First-principles data

- Ca2Mg4Zn5 [Ibam, orthorhombic]: DFT (PBEsol) net moment 0.00 μB/formula unit
- spinel manganese thiochromite [Fd-3m, cubic]: LDA+U (remark: not the ground state) net moment 11.00 μB/formula unit
- CaGa2WTe6 [P1, triclinic]: r2SCAN meta-GGA net moment 0.00 μB/formula unit
- CoNi2Ge3 [P4/mmm, tetragonal]: DFT (PBEsol) net moment 0.48 μB/formula unit